First-principles data

With r2SCAN meta-GGA, we obtain for olivine Li₂ZnBr₄ a root mean square displacement (RMSD) of Li along the crystallographic a axis at 298 K of 0.210 Å, a square root of the b-axis mean-square displacement of Li at 298 K of 0.216 Å, an rms thermal displacement of Li atoms parallel to c at 298 K of 0.203 Å, a root mean square displacement (RMSD) of Zn along the crystallographic a axis at 298 K of 0.154 Å, a square root of the b-axis mean-square displacement of Zn at 298 K of 0.155 Å and an rms thermal displacement of Zn atoms parallel to c at 298 K of 0.123 Å.
With HSE06 hybrid DFT, we obtain for AgAmBr6 (C2/m) a theoretical Eg of 0.51 eV.